Computed values

compound & space group & theory & magnetic moment per formula unit [μB] \\
\hline
L10 CoPt & P4/mmm & WC & 2.26 \\